First-principles data

Calculations on W2MoN6 (No. 155) with r2SCAN yield a unit cell volume (hexagonal axes) of 256.5 Å³ and a number of formula units Z of 3.
Calculations on PbTe2 (No. 156) with r2SCAN yield a unit cell volume of 312.1 Å³ and a number of atoms in the cell of 9.
Calculations on ThAlGeSi (P-3m1) with r2SCAN yield a unit cell volume (8 atoms) of 174.1 Å³ and a volume per atom of 21.76 Å³.
Calculations on ThNH (No. 62) with r2SCAN yield a unit cell volume (Z = 4) of 172.7 Å³.
Calculations on Na2MgZnSbAs (Pmm2) with PBEsol yield a unit cell volume of 142.8 Å³ and a number of atoms in the cell of 6.
Calculations on Rb2Tl8S5 (C2) with r²SCAN+rVV10 yield a unit cell volume of 900.0 Å³, a number of atoms in the cell of 30 and a volume per atom of 30.00 Å³.
Calculations on Cs3RbI4 (Pm-3m) with LDA yield a unit cell volume (8 atoms) of 403.3 Å³.
Calculations on ScZrF7 (No. 102) with PBEsol yield a unit cell volume (Z = 2) of 248.8 Å³.
Calculations on In8Ge3 (No. 12) with PET-OMAD-S (machine-learned potential) (remark: doubtful: it relaxed to a cell whose proportions differ from the given one's by over 8%) yield a unit cell volume (22 atoms) of 518.6 Å³.
With r2SCAN, we obtain for Sr2Mo4Si3GeC2 (No. 107) a unit cell volume of 401.1 Å³ and a number of formula units Z of 2.
With HSE06, we obtain for Mo2WMn6Si3 (No. 12) a unit cell volume (Z = 2) of 281.8 Å³.
With r2SCAN, we obtain for Bi2IrAlO6 (No. 123) a unit cell volume (10 atoms) of 116.4 Å³.